Task: estimate the r²SCAN+rVV10 result for C3H5F5N2O2V2 in P21.
Answer: electrons per atom (filled shells, N 2p) 3.1, band centre from the valence band top (filled shells, N 2p) -6.58 eV, electrons per atom (filled shells, H 1s) 0.5, band centre from the valence band top (filled shells, H 1s) -7.67 eV, electrons per atom (filled shells, F 2p) 5.6 and band centre from the valence band top (filled shells, F 2p) -5.35 eV

Q: What does r2SCAN give for Rb3TbHo2O6 in C2/m?
A: The electron density of states mass is 1.3 m_e, the effective density of conduction states at 300 K is 3.7e+19 per cm³, the distance to the next conduction band is 0.90 eV, the hole mass is 2.3 m_e, the hole density of states mass is 6.7 m_e and the effective density of valence states at 300 K is 4.4e+20 per cm³.

Task: estimate the r²SCAN+U shifted to the HSE06 gap result for monoclinic NaUO₂F₂ in No. 14.
Answer: refractive index at 589 nm (nearly perpendicular to the bc plane) 1.74, refractive index at 589 nm (along b) 1.79 and refractive index at 589 nm (at 4° from c) 1.89

Task: estimate the PBEsol+DMFT result for a (112̄0)-oriented trigonal BaMnPtO₆ surface in No. 149 (slab thickness = 5.1 Å).
Answer: largest lasting moment of a d shell in the paramagnet 1.805 μB and largest instantaneous moment of a d shell 2.350 μB

Task: estimate the r2SCAN result for tetragonal ZrPtPdZn in No. 119.
Answer: volume 16.1 Å³/atom

Task: estimate the r2SCAN result for cubic Sc₂NiAu in No. 225.
Answer: wavelength (dip in reflectance) 400 nm and reflectance (dip in reflectance) 29 %

Task: estimate the r2SCAN result for orthorhombic Sr₂Ag₃Ga₅ in No. 72.
Answer: field gradient Vzz (Sr) 2.12 ×10²¹ V/m², field gradient's asymmetry (Sr) 0.23, quadrupole coupling size (Sr) 15.6 MHz and highest NQR line (Sr) 2.59 MHz

Task: estimate the r2SCAN result for monoclinic Sr₂GaSn₂ in No. 12.
Answer: states at Fermi level with spin-orbit coupling 0.23 per eV per atom